1. Ti5Se2S2 in C2/m: r2SCAN cell volume 311.0 Å³, number of formula units Z 2